RbCaRu2O8 (P-3m1); r2SCAN; ΔE_hull 66 meV per atom; cohesive energy per atom 4.64 eV atom⁻¹; total density of states (TDOS) at E_F 0.71 per eV per atom; unrenormalised electronic heat capacity coefficient 20.0 mJ/(mol K²); volumetric mass density 3.20 g/cm^3
Rb4HCl3 (Pm-3m); r2SCAN; mean linear expansion coefficient α at 300 K 36.37 ×10⁻⁶ K⁻¹; thermodynamic Grüneisen parameter γ_th at 300 K 1.542; C_P(T = 300 K) 199.20 J/(mol K); 298.15 K entropy 356.72 J/(mol K)
yttrium scandium vanadium germanide (YScV₂Ge₂) (I4mm), double counting: fixed, bands: r2scan, kelvin: 600; r2SCAN+DMFT at 600 K with a fixed double counting; magnetic-ion share of the DMFT DOS at the gap edge where that share is smaller (0 if gapless or if a wide band sets the gap) 0.00 %; electronic heat capacity coefficient by DMFT 23.4 mJ/(mol K²)
cesium zinc hydride (Cs₃ZnH₅) (I4/mcm); r2SCAN; C_V at 50 K 78.3 J/(mol K); C_V at 100 K 99.0 J/(mol K); C_V at 200 K 128.7 J/(mol K); C_V at 298 K 152.1 J/(mol K); C_V at 600 K 190.8 J/(mol K); C_V at 1000 K 209.7 J/(mol K)
yttrium germanide (Y₂Ge) (I2₁2₁2₁); PET-OMat, harmonic, on a structure that the potential relaxed and DFT didn't; MLIP ratio of the top to the bottom of the first phonon gap (1 if gapless) 1; zero-point energy from a machine-learned potential 23.7 meV per atom; vibrational entropy at 298 K from a machine-learning potential 117.6 J/(mol K)
CoN (F-43m); PBEsol+DMFT; γ_el 5.204 mJ/(mol K²)
amorphous Zn61Ga26W13 oxide; r2SCAN+rVV10 (remark: a learned potential made the glass); vibrational entropy at 300 K 2.69 k_B per atom; zero-point energy 64.9 meV per atom
yttrium chromium nitride (Y₂CrN₃) (Immm); r2SCAN; ΔE_hull 136 meV per atom; cohesive energy per atom 5.81 eV atom⁻¹; total density of states (TDOS) at E_F 0.17 per eV per atom; unrenormalised electronic heat capacity coefficient 2.46 mJ/(mol K²); volumetric mass density 5.81 g/cm^3
HfTiPd2Cu2In2 (P-4m2); r2SCAN; ΔE_hull 21 meV per atom; cohesive energy per atom 4.42 eV atom⁻¹; total density of states (TDOS) at E_F 0.42 per eV per atom; unrenormalised electronic heat capacity coefficient 7.92 mJ/(mol K²); volumetric mass density 10.15 g/cm^3; formation energy with SOC -0.440 eV atom⁻¹
L10 CoPt (P4/mmm), +2% uniaxial strain along [001], other dimensions held; PBEsol+DMFT; γ_el 49.94 mJ/(mol K²)
Na₂PdP₂O₇ (C2/c); r2SCAN; C_V at 50 K 35 J/(mol K); C_V at 100 K 90 J/(mol K); C_V at 200 K 162 J/(mol K); C_V at 298 K 204 J/(mol K); C_V at 600 K 262 J/(mol K); C_V at 1000 K 284 J/(mol K)
Mo₆₃Si₃₇ glass; r2SCAN (remark: a learned potential made the glass); total density of states (TDOS) at E_F 0.61 per eV per atom; band-structure Sommerfeld coefficient γ_band 1.7 ×10⁻⁴ k_B/K per atom
RhPd₄Zn₅ intermetallic (P4/mmm); r2SCAN; ΔE_hull 9 meV per atom; cohesive energy per atom 3.50 eV atom⁻¹; total density of states (TDOS) at E_F 0.27 per eV per atom; unrenormalised electronic heat capacity coefficient 6.3 mJ/(mol K²); volumetric mass density 10.32 g/cm^3
silver scandium telluride (AgScTe₃) (P2₁/m); r2SCAN+rVV10; ΔE_hull 101 meV per atom; cohesive energy per atom 3.62 eV atom⁻¹; total density of states (TDOS) at E_F 0.08 per eV per atom; unrenormalised electronic heat capacity coefficient 1.00 mJ/(mol K²); volumetric mass density 6.14 g/cm^3; formation energy with SOC -0.636 eV atom⁻¹
Y₂RhAg intermetallic (P4/mmm); r2SCAN; ΔE_hull 2 meV per atom; cohesive energy per atom 4.74 eV atom⁻¹; total density of states (TDOS) at E_F 0.60 per eV per atom; unrenormalised electronic heat capacity coefficient 5.64 mJ/(mol K²); volumetric mass density 7.37 g/cm^3
Y₂Ni₃Ga₅ intermetallic (Ibam); r2SCAN; ΔE_hull 0.0 meV per atom; cohesive energy per atom 4.29 eV atom⁻¹; total density of states (TDOS) at E_F 0.44 per eV per atom; unrenormalised electronic heat capacity coefficient 10.3 mJ/(mol K²); volumetric mass density 7.14 g/cm^3